Simulation summary

According to r2SCAN+rVV10, ruthenium(0001) with a titanium dioxide (101) (P4_2/mnm) overlayer (remark: carriers leaked into the film; an idealized interface; this method failed its lab check) has a high-frequency (clamped-ion) inverse interface capacitance of -2.3 m²/F and a frozen-ion interfacial contribution to the equivalent oxide thickness of -0.8 angstrom.
According to r2SCAN+rVV10, cobalt disilicide (110) with a rhombohedral lanthanum aluminate (11-20) (distorted by relaxation) overlayer (remark: an idealized interface; this method failed its lab check) has a high-frequency (clamped-ion) inverse interface capacitance of -0.5 m²/F and a frozen-ion interfacial contribution to the equivalent oxide thickness of -0.2 angstrom.